compound, symmetry, theory, result
TaMo8, I4/mmm, EAM (force field), unit-cell volume (18 atoms) 284.9 Å³
ScCu2InO4, C2/m, PBEsol, unit-cell volume (Z = 2) 211.1 Å³